Calculated properties

Compound; Symmetry; Method; Result
NiCoZr2Ge2; Pmc21; HSE; "volume of the conventional unit cell 184.1 Å³; number of formula units Z 2"
TiHfPb2O6; P4/mmm; GGA-PBEsol; "unit-cell volume 130.5 Å³; number of atoms in the cell 10; volume per atom 13.05 Å³"
lithium beryllium silicate; I-42m; r2SCAN+rVV10; "volume of the conventional unit cell 136.6 Å³; number of formula units Z 2"
Sr3NiInO6; C2/c; r2SCAN+U; cell volume V (Z = 4) 596.6 Å³